Computed values

Compound & Space group & Case & Theory & Strain energy [meV per atom] & avg. in-plane stress (+ = tension) [GPa] \\
\hline
strontium palladium fluoride (SrPdF6) & Fm-3m, no. 225 & +3% equibiaxial strain in (001) & mBEEF & 12.39 & 3.276 \\